With PBE+D3(BJ), we obtain for wurtzite CuI [P6_3mc] a unit cell volume of 108.1 Å³, a number of atoms in the cell of 4 and a volume per atom of 27.03 Å³.
With rVV10, we obtain for Hf3Ta2S2Se8 [Cm] a cell volume V (30 atoms) of 718.3 Å³.
Calculations on CuMg2AlTe4 [I-42m] with r²SCAN+rVV10 yield a unit cell volume of 481.6 Å³ and a number of formula units Z of 2.
With DFT (LDA), we obtain for H-phase Ti2CS a cell volume (Z = 2) of 94.79 Å³.
Calculations on TaNbRu4Ni2 [I4/mmm] with optB86b-vdW yield a unit cell volume of 220.3 Å³, a number of formula units Z of 2 and a volume per atom of 13.77 Å³.
With revPBE, we obtain for WMoO6 [P4mm] a volume of the unit cell of 118.5 Å³, a number of formula units Z of 1 and a volume per atom of 14.81 Å³.
With GFN1-xTB (tight binding), we obtain for Ti [Im-3m] a unit cell volume (2 atoms) of 35.45 Å³.
With DFT-r2SCAN, we obtain for LaAuAs [I41md] a unit cell volume of 289.1 Å³ and a number of atoms in the cell of 12.
With revPBE+D3, we obtain for IrGe [Pnma] a volume of the unit cell of 122.1 Å³, a number of atoms in the cell of 8 and a volume per atom of 15.26 Å³.
Calculations on GaAlBN3 [Cc] with DFT-r2SCAN yield a volume of the conventional unit cell of 246.5 Å³ and a number of atoms in the cell of 24.
Calculations on KNdW2O8 [I-4] with DFT-r2SCAN yield a unit-cell volume (24 atoms) of 345.4 Å³.
With r²SCAN+SOC, we obtain for Ir3B2 [Fdd2] a cell volume V of 474.8 Å³ and a number of formula units Z of 8.